{"compound": "Sr2Au3Zn2", "space_group": "Cmcm", "method": "DFT (r2SCAN)", "energy above hull [meV/atom]": 2, "cohesive energy [eV/atom]": 3.04, "states at Fermi level [per eV per atom]": 0.39, "unenhanced Sommerfeld coefficient [mJ/(mol K²)]": 6.37, "density [g/cm³]": 9.19, "formation energy with spin-orbit coupling [eV/atom]": -0.647}
{"compound": "V3Mn2Fe", "space_group": "P4/mmm", "method": "DFT (r2SCAN)", "energy above hull [meV/atom]": 9, "cohesive energy [eV/atom]": 4.37, "states at Fermi level [per eV per atom]": 0.52, "unenhanced Sommerfeld coefficient [mJ/(mol K²)]": 7.32, "density [g/cm³]": 6.65}
{"compound": "glassy Te61Si39", "method": "r2SCAN+rVV10", "remark": "a learned potential made the glass", "vibrational entropy at 300 K [k_B per atom]": 4.70, "zero-point energy [meV/atom]": 33.4}
{"compound": "K5Np3O12", "space_group": "P-62m", "method": "DFT (r2SCAN)", "energy above hull [meV/atom]": 32, "cohesive energy [eV/atom]": 5.24, "states at Fermi level [per eV per atom]": 0.71, "unenhanced Sommerfeld coefficient [mJ/(mol K²)]": 33.6, "density [g/cm³]": 5.32, "formation energy with spin-orbit coupling [eV/atom]": -2.711}